Simulation summary

C2HN3 (No. 36)
functional: PBEsol
largest longitudinal piezoelectric stress constant: 1.54 C/m2
maximum longitudinal piezoelectric charge constant: 2.4 pC/N
peak longitudinal piezo voltage constant g: 30.2 mV m/N
maximum shear piezoelectric coefficient over all crystal orientations: 4.3 pC/N
piezoelectric d coefficient for hydrostatic loading: 2.4 pC/N
highest electromechanical coupling k² of a plate in the thickness-longitudinal mode: 4.5 %